Calculated properties

YZr2Ga [Cmcm] | r2SCAN meta-GGA | bulk modulus: 74 GPa
CaPd₆Al₁₂ [R3̄m, no. 166] | r2SCAN meta-GGA | unscreened plasma energy of free electrons: 2.32 eV | least unscreened plasma energy over polarisations: 2.26 eV | lowest plasmon: 16.44 eV | sunlight absorbed by an opaque piece: 40 % | daylight through a 10 nm film: 14 % | width of hyperbolic range: 0.00 eV